First-principles data

The (100) surface of barium vanadium oxide (Ba3V4O13) [No. 15] was studied in HSE06, as a correction to r2SCAN, where its surface ionization potential from the HSE06 hybrid functional equals 6.62 eV and its surface EA (HSE06) equals 2.05 eV.